Computed values

DFT-r2SCAN run on Ti6NiGe2 (space group #189) finished: Ti 3d orbital occupancy per atom = 2.9, mean energy of the filled titanium 3d states measured from the Fermi level = -1.44 eV, Ni 3d orbital occupancy per atom = 8.7, mean energy of the filled nickel 3d states measured from the Fermi level = -2.88 eV, Ge 4s orbital occupancy per atom = 1.4, mean energy of the filled germanium 4s states measured from the Fermi level = -9.03 eV
DFT-r2SCAN run on Hf2ZnGa (space group Amm2) finished: Hf 5d orbital occupancy per atom = 3.2, mean energy of the filled hafnium 5d states measured from the Fermi level = -1.74 eV, Zn 3d orbital occupancy per atom = 9.9, mean energy of the filled zinc 3d states measured from the Fermi level = -7.40 eV, Ga 4s orbital occupancy per atom = 1.2, mean energy of the filled gallium 4s states measured from the Fermi level = -6.99 eV
r2SCAN+rVV10 run on CuAsBrCl6 (space group #1) finished: center-to-center distance between adjacent layers in the bulk = 5.91 Å, min. interlayer contact length = 3.17 Å
DFT-r2SCAN run on Ti5IrZn4 (space group #123) finished: DOS at EF = 0.57 per eV per atom